DFT results

Q: What does r²SCAN give for Pd3S (I-4)?
A: The nearest neighbours (Pd–S) is 2.36 Å.

Q: What does r2SCAN+rVV10 give for trigonal Ti3TeS5 (P3m1)?
A: The nearest neighbours (Ti–S) is 2.37 Å and the nearest neighbours (Ti–Te) is 2.77 Å.

Q: What does r²SCAN give for Y6Pd5Cu (Cmmm)?
A: The nearest neighbours (Y–Pd) is 3.01 Å and the nearest neighbours (Y–Cu) is 3.02 Å.

Q: What does r²SCAN give for tetragonal RbK2CdH5 (I4/mcm)?
A: The nearest neighbours (Cd–H) is 1.83 Å, the nearest neighbours (K–H) is 2.74 Å and the nearest neighbours (Rb–H) is 2.96 Å.

Task: estimate the r²SCAN result for hexagonal Sr3Zn2Ga4 (P-6m2).
Answer: nearest neighbours (Ga–Ga) 2.50 Å, nearest neighbours (Zn–Ga) 2.50 Å, nearest neighbours (Zn–Zn) 2.50 Å and nearest neighbours (Sr–Ga) 3.41 Å

Task: estimate the r2SCAN+rVV10 result for orthorhombic RbLa2CuSe4 (Cmcm).
Answer: nearest neighbours (Cu–Se) 2.46 Å, nearest neighbours (La–Se) 2.92 Å and nearest neighbours (Rb–Se) 3.40 Å

Q: What does r2SCAN+rVV10 give for monoclinic AuSn2GeTe4 (P2/m)?
A: The nearest neighbours (Au–Te) is 2.93 Å, the nearest neighbours (Ge–Te) is 2.95 Å and the nearest neighbours (Sn–Te) is 3.08 Å.

Task: estimate the r2SCAN+rVV10 result for SrAu2S2 (I41/amd).
Answer: nearest neighbours (Au–S) 2.32 Å and nearest neighbours (Sr–S) 2.99 Å

Q: What does r²SCAN give for trigonal Ti2Co3In (P-3m1)?
A: The nearest neighbours (Ti–Co) is 2.49 Å and the nearest neighbours (Co–In) is 2.62 Å.

Task: estimate the r²SCAN result for Sr6ZnOs2O12 (C2/m).
Answer: nearest neighbours (Os–O) 1.90 Å, nearest neighbours (Zn–O) 2.06 Å and nearest neighbours (Sr–O) 2.38 Å

Q: What does r²SCAN give for orthorhombic Sr3Au4Ge4 (Immm)?
A: The nearest neighbours (Au–Ge) is 2.51 Å, the nearest neighbours (Sr–Au) is 3.33 Å and the nearest neighbours (Sr–Ge) is 3.38 Å.

Q: What does r2SCAN+U+rVV10 give for rhombohedral CaMn3Br8 (R-3m)?
A: The nearest neighbours (Mn–Br) is 2.71 Å and the nearest neighbours (Ca–Br) is 2.85 Å.

Task: estimate the r²SCAN result for monoclinic La4Pd2Ga5 (P2/m).
Answer: nearest neighbours (Ga–Ga) 2.67 Å, nearest neighbours (Pd–Ga) 2.73 Å and nearest neighbours (La–Pd) 3.00 Å

Q: What does r2SCAN+U give for trigonal Na2Ni(SeO3)2 (P-3)?
A: The nearest neighbours (Se–O) is 1.71 Å, the nearest neighbours (Ni–O) is 2.13 Å and the nearest neighbours (Na–O) is 2.55 Å.

Q: What does r2SCAN+rVV10 give for C12H13NO4S (P-1)?
A: The nearest neighbours (H–N) is 1.02 Å, the nearest neighbours (C–H) is 1.08 Å, the nearest neighbours (C–O) is 1.23 Å, the nearest neighbours (C–C) is 1.38 Å and the nearest neighbours (O–S) is 1.45 Å.

Task: estimate the r2SCAN+U result for orthorhombic MgVO3 (Pnma).
Answer: nearest neighbours (V–O) 1.85 Å and nearest neighbours (Mg–O) 2.02 Å

Task: estimate the r2SCAN+rVV10 result for Cu2SO4 (Fddd).
Answer: nearest neighbours (S–O) 1.48 Å and nearest neighbours (Cu–O) 1.90 Å

Q: What does r2SCAN+rVV10 give for CuPt-ordered In0.5Ga0.5Sb?
A: The nearest neighbours (Ga–Sb) is 2.64 Å and the nearest neighbours (In–Sb) is 2.78 Å.

Q: What does r2SCAN+rVV10 give for trigonal RbPbTmBr6 (P312)?
A: The nearest neighbours (Tm–Br) is 2.76 Å, the nearest neighbours (Pb–Br) is 3.01 Å and the nearest neighbours (Rb–Br) is 3.37 Å.

Task: estimate the r2SCAN+rVV10 result for tetragonal ordered Ca4Sb0.5As2.5 (I-4).
Answer: nearest neighbours (Ca–As) 2.94 Å and nearest neighbours (Ca–Sb) 3.11 Å

Task: estimate the r2SCAN+rVV10 result for C9H11BrN2O3 (P-1).
Answer: nearest neighbours (C–Br) 1.88 Å

Task: estimate the r2SCAN+rVV10 result for monoclinic K2TiSb2S6 (C2/m).
Answer: nearest neighbours (Ti–S) 2.46 Å, nearest neighbours (Sb–S) 2.69 Å and nearest neighbours (K–S) 3.13 Å

Q: What does r2SCAN+rVV10 give for triclinic C4H14MoN2S4 (P-1)?
A: The nearest neighbours (N–H) is 1.03 Å, the nearest neighbours (H–C) is 1.09 Å and the nearest neighbours (Mo–S) is 2.18 Å.

Task: estimate the r²SCAN result for cubic YCu6O8Br (Fm-3m).
Answer: nearest neighbours (Cu–O) 1.91 Å, nearest neighbours (Y–O) 2.30 Å and nearest neighbours (Cu–Br) 3.25 Å

Task: estimate the r2SCAN+rVV10 result for Y3Ag4ScS8 (R-3m).
Answer: nearest neighbours (Sc–S) 2.64 Å, nearest neighbours (Y–S) 2.72 Å and nearest neighbours (Ag–S) 2.76 Å

Task: estimate the r²SCAN result for Ta2W (Cmcm).
Answer: nearest neighbours (Ta–W) 2.74 Å

Task: estimate the r2SCAN+rVV10 result for monoclinic CoCrSe4 (C2/m).
Answer: nearest neighbours (Co–Se) 2.38 Å and nearest neighbours (Cr–Se) 2.46 Å

Q: What does r2SCAN+U give for trigonal Ba2NiFe10Sn2O22 (P-3m1)?
A: The nearest neighbours (Fe–O) is 1.86 Å, the nearest neighbours (Ni–O) is 2.05 Å, the nearest neighbours (Sn–O) is 2.07 Å and the nearest neighbours (Ba–O) is 2.89 Å.

Task: estimate the r²SCAN result for Ca2Ru2GeSi (P4mm).
Answer: nearest neighbours (Ru–Si) 2.40 Å, nearest neighbours (Ru–Ge) 2.48 Å and nearest neighbours (Ca–Ru) 2.99 Å

Task: estimate the r2SCAN+U+rVV10 result for trigonal TlVSbCl6 (P312).
Answer: nearest neighbours (V–Cl) 2.50 Å, nearest neighbours (Sb–Cl) 2.66 Å and nearest neighbours (Tl–Cl) 3.15 Å

Q: What does r2SCAN+U give for rhombohedral ZnWF6 (R-3)?
A: The nearest neighbours (W–F) is 1.98 Å and the nearest neighbours (Zn–F) is 2.02 Å.

Task: estimate the r2SCAN+rVV10 result for monoclinic Ba4RhI5 (C2/m).
Answer: nearest neighbours (Ba–Rh) 3.09 Å and nearest neighbours (Ba–I) 3.40 Å